Cs2SeCl4Br2 [I4/mmm]; r²SCAN; volume of the conventional unit cell (18 atoms): 590.2 Å³
orthorhombic HfTa2W3 [Cmm2]; GGA-PBEsol; unit cell volume (Z = 2): 204.1 Å³